First-principles data

ordered GeSe0.8S0.2 in C2/m, monoclinic by G₀W₀@HSE06 with spin-orbit coupling => signed inversion gap at the G0W0 level (negative when bands are inverted) 0.09 eV, G0W0 class margin 0.09 eV